r²SCAN predicts that Ir4 Sb1 Sn3 Sr2 (P-4m2, No. 115) has an energy above the convex hull of 31 meV per atom, an E_coh of 4.98 eV/atom, an electronic density of states at the Fermi level N(EF) of 0.47 per eV per atom, a γ_band of 11.2 mJ/(mol K²), a mass per unit volume of 10.62 g/cm3 and a spin-orbit-corrected formation energy per atom of -0.515 eV/atom.